Crystal  Space group  Case  experimental value  Functional  Remark  Result
BaCu2SnS4  P3121  N on S's site, site 6c at 0.11 0.77 0.5, in the growth that favours it most  -  r2SCAN with HSE06 band edges  -  energy of defect formation with the Fermi level at the gap centre 2.99 eV
Ibam SiS2(010) on Pm-3m SrTiO3(100)  -  -  -  r2SCAN+rVV10 with HSE06 band edges  -  ΔEv (film relative to the substrate) -0.675 eV; ΔEc (film relative to the substrate) -0.134 eV
I4/mcm Ta2B(101)/R-3m Bi2Te2Se(0001) junction  -  -  -  r2SCAN+rVV10  -  minimum interfacial distance 2.68 Å
Co2Cu2PdPt  P-4m2, no. 115  -  -  PBEsol+DMFT  -  highest long-lived on-site d-electron moment in the paramagnetic (PM) phase 1.860 μB; largest instantaneous d-shell moment m_inst 1.961 μB
MnPt6Y  P4/mmm, no. 123  -  -  r²SCAN  -  resistivity–mean free path product along the worst axis 11.6 ×10⁻¹⁶ Ω m²; current spin polarization 2 %
La3Ni2RhSn3  P-62m  -  -  r²SCAN  -  CIELAB lightness L* 77; colour parameter a* 2; b* -1; CIE 1976 a,b chroma 2
glassy Fe0.45B0.27Co0.15Ta0.13  -  -  -  r²SCAN  a learned potential made the glass  density 9.37 g/cc
N6Si2Sr5  C2/c, no. 15  -  -  r²SCAN  -  1D u_rms(Sr) at 0 K 0.042 Å; 1D u_rms(Si) at 0 K 0.042 Å; 1D u_rms(N) at 0 K 0.059 Å
Hf5K4O12  P-3m1, no. 164  -  -  r²SCAN  -  density 6.85 g/cc; decomposition energy (negative if stable) -21 meV atom⁻¹; crystal binding energy relative to isolated atoms 6.54 eV per atom
MgO (magnesium monoxide)  P63/mmc, no. 194  -  MgO (Fm-3m): electronic permittivity 3.01 (single crystal, two-oscillator Lorentz fit, IR reflectance dispersion analysis)  r²SCAN  -  electronic part of the relative permittivity at the r²SCAN level 3.00
Ce2CuS4Tl  Cmcm, no. 63  -  -  r2SCAN shifted to the HSE06 gap  -  refractive index na at 589 nm 2.53; refractive index nb at 589 nm 2.53; refractive index along the c axis at 589 nm 2.59
AlBaGa2Zn2  P-3m1, no. 164  -  -  PBEsol+D3(BJ)  -  E_f -0.2 eV per atom
Th2Zn17-type Al2Fe15Sm2  -  -  -  r²SCAN  -  first-neighbor distance r(Fe–Fe) 2.47 Å; first-neighbor distance r(Al–Al) 2.59 Å; minimum samarium–aluminum bond distance d_min 3.07 Å
Sc4SiTe3  P2/c, no. 13  -  -  r²SCAN  -  Te 5p orbital occupancy per atom 4.7; occupied Te 5p band centre relative to EF -4.09 eV
AlBa2Ge4Mg3  P-4m2, no. 115  -  -  r²SCAN  -  plasma energy ħω_p 4.46 eV; Fermi velocity vF (rms) 10.2 ×10⁵ m/s; resistivity–mean free path product (ρλ) 28.6 ×10⁻¹⁶ Ω m²; plasma frequency along the direction where it is lowest 0.83 eV; maximum plasma frequency 5.43 eV; product of bulk resistivity and mean free path (ρ0λ) along the optimal axis 19.7 ×10⁻¹⁶ Ω m²
Te4VZr  C2/m, no. 12  -  -  r2SCAN+rVV10  -  mean Bader effective charge QB of Zr 1.70 e; mean Bader effective charge QB of V 1.17 e; mean Bader effective charge QB of Te -0.72 e
BaPdS2  Cmcm  -1% biaxial strain in the (001) plane  -  TASK  -  electron effective mass m* 0.69 m_e
K2NiF4-type F4MgRb2  -  (100) surface, top layer F4MgRb2, then F4MgRb2, from the bulk band edges  -  r²SCAN  -  VBM depth below vacuum 7.0 eV
SbPF6  Pm  -  -  r2SCAN+rVV10  -  electron effective mass m* 2.50 m_e
NiPdZr2  Amm2, no. 38  -  -  r²SCAN  -  minimum zirconium–nickel bond distance d_min 2.72 Å; minimum nickel–palladium bond distance d_min 2.74 Å
F6Fe2Zn  P42/mnm, no. 136  calculated at 300 K  -  r2SCAN+U  -  phononic part of the thermal conductivity 7.0 W/m·K; isotope-pure lattice thermal conductivity (LTC) 7.0 W/m·K; lattice thermal conductivity including grain-boundary scattering (100 nm grains) 5.4 W/m·K; thermal diffusivity due to phonons 2.3 mm²/s; ρc_v 2.99 MJ/(m³ K); anharmonic linewidth/frequency (heat-capacity-weighted, %) 3.0
BaHfO5Si  C2/c, no. 15  -  -  GGA-PBEsol  -  lowest q = 0 optical phonon frequency ν_opt (minus sign if imaginary) 27.86 cm-1; mean electronic dielectric constant ε∞ 3.741; static refractive index n(0) averaged over directions 1.934
spinel MgSc2Se4  Fd-3m  Li on Mg's site, in the growth that favours it most  -  r2SCAN with HSE06 band edges  -  formation energy at the VBM for charge state +1 1.11 eV; formation energy at the VBM for charge state 0 1.01 eV; formation energy at the VBM for charge state -1 1.07 eV
C8H4K2O4 (K2TP)  P21/c, no. 14  -  -  r2SCAN+rVV10  -  1D u_rms(K) at 298 K 0.152 Å; 1D u_rms(H) at 298 K 0.209 Å; 1D u_rms(C) at 298 K 0.141 Å; 1D u_rms(O) at 298 K 0.161 Å
Ca2O4Zr  Pbam, no. 55  native Ca interstitial (Ca_i)  -  r2SCAN with HSE06 band edges  further charges may be stable  ZPL position for hole capture by a center of charge +1 4.60 eV; relaxation energy for hole capture in charge state +1 0.89 eV; mean phonon energy of the q → q + 1 hole-capture transition with q = +1 64 meV; lower bound to the Huang-Rhys S factor for hole capture at a centre in charge state +1 13.9; peak emission energy Eem for hole capture at charge +1 (if radiative) 3.71 eV
MoNd2O14Te4  P-1, no. 2  -  -  r2SCAN+rVV10  4f levels left out  calculated bandgap energy 3.4 eV
C14H8S6  P21/c  at 4 GPa  -  PBEsol+D3(BJ)  -  electron effective mass m* 1.63 m_e
Ac2AuIrO8  P-1  -  -  r²SCAN  -  electron effective mass m* 2.10 m_e
Rb2PdCl2F4  I4/mmm  -  -  r²SCAN  -  E_f -2.0 eV per atom
Hf5S2Se6Te2  P3m1, no. 156  neutral O interstitial defect (O_i), periodic cell with 45 atoms  -  HSE06+D3(BJ)  doubtful: the average over energy may be far from the value at the Fermi level itself, and can even change the other way  N(E) within ~0.4 eV of EF 0.116 states/eV per atom
Te0.37S0.27Se0.23Sb0.13 glass  -  -  -  r2SCAN+rVV10  a learned potential made the glass; this method failed its lab check; its conductivities tend to be low  harmonic Allen-Feldman heat conductivity at 300 K 0.144 W/m·K; 300 K thermal diffusivity 0.115 mm²/s
F6NaScV  P42nm, no. 102  -  -  r2SCAN+U shifted to the HSE06 gap  -  ordinary refractive index at 589 nm 1.50; refractive index along the c axis at 589 nm 1.51